## CaCuIrLa (#38)
PET-MAD-S 1.6 (machine-learned potential) results
unit cell volume (Z = 2): 187.0 Å³

## CuGa2NiPt4 (#123)
PET-OMat-S (machine-learned potential) results
unit cell volume (8 atoms): 113.8 Å³
volume per atom: 14.22 Å³

## O4Zn2Zr (#55)
DFT (PBEsol) results
unit cell volume: 164.2 Å³
number of formula units Z: 2

## AgCaScTe3 (#12)
r²SCAN+rVV10 results
unit cell volume: 676.6 Å³
number of formula units Z: 4
volume per atom: 28.19 Å³

## Ni2RuSi4W2 (#156)
SevenNet-0 (machine-learned potential) results
remark: doubtful: it relaxed to a cell whose proportions differ from the given one's by over 8%
unit cell volume (9 atoms): 133.1 Å³

## BaCl6V2 (#162)
r²SCAN+U+rVV10 results
unit cell volume (9 atoms): 241.3 Å³

## Ag2Cu2MgSr (#164)
PET-OMAD-S (machine-learned potential) results
unit cell volume: 120.1 Å³
number of formula units Z: 1

## N8Ti3Y5 (#166)
HSE06 hybrid DFT results
unit cell volume (hexagonal axes, Z = 3): 588.6 Å³
volume per atom: 12.26 Å³

## AlB2-type scandium diboride (#191)
DFT-LDA results
unit cell volume (3 atoms): 28.70 Å³

## wurtzite gallium antimonide (#186)
DFT (PBEsol) results
unit cell volume (Z = 2): 114.1 Å³
volume per atom: 28.52 Å³

## NaBTeO5 (C2)
r2SCAN meta-GGA results
unit cell volume (32 atoms): 321.9 Å³

## AsB8N4P3 (#160)
SevenNet-0 (machine-learned potential) results
unit cell volume (hexagonal axes, 48 atoms): 427.2 Å³

## BiHf2N (#160)
PET-OMAD-S (machine-learned potential) results
unit cell volume (hexagonal axes): 207.4 Å³
number of atoms in the cell: 12
volume per atom: 17.28 Å³

## NbTa5W (#8)
DFT (PBEsol) results
unit cell volume (14 atoms): 242.7 Å³

## BCoFe (#46)
r2SCAN meta-GGA results
unit cell volume (12 atoms): 106.2 Å³
volume per atom: 8.847 Å³

## FNiO3Sr2 (#129)
DFT (PBEsol) results
unit cell volume: 182.4 Å³
number of formula units Z: 2

## CaFeLaO4 (#107)
r2SCAN meta-GGA results
unit cell volume (Z = 2): 181.4 Å³

## zincblende magnesium selenide (#216)
r2SCAN meta-GGA results
unit cell volume (Z = 4): 209.4 Å³

## HfSe6Zr2 (#164)
MACE-MPA-0 (machine-learned potential) results
unit cell volume: 212.5 Å³
number of atoms in the cell: 9

## Cl8CsPu2Tl (#10)
r²SCAN+U results
unit cell volume: 433.7 Å³
number of atoms in the cell: 12
volume per atom: 36.14 Å³

## Fe10PrTm (#47)
DFT (PBE) results
unit cell volume: 173.5 Å³
number of formula units Z: 1

## Heusler AlNbRu2
DFT (PBE) results
unit cell volume (16 atoms): 238.0 Å³
volume per atom: 14.87 Å³

## Ca2AgIn (Pmma)
r2SCAN meta-GGA results
unit cell volume (Z = 2): 212.9 Å³

## Na4PtO4 (I4/m)
SevenNet-0 (machine-learned potential) results
unit cell volume (Z = 2): 259.1 Å³